r2SCAN+U+rVV10 run on TlTi2Cl8 in P-1 finished: E above hull = 132 meV/atom, N(EF) = 0.83 per eV per atom, bare linear specific-heat coefficient γb = 21.7 mJ/(mol K²), density = 3.15 g/cm^3, E_form (SOC) = -1.569 eV atom⁻¹